PBEsol gives Zn$_{3}$STe$_{2}$ in Imm2, #44 a computed E$_{g}$ of 1.0 eV.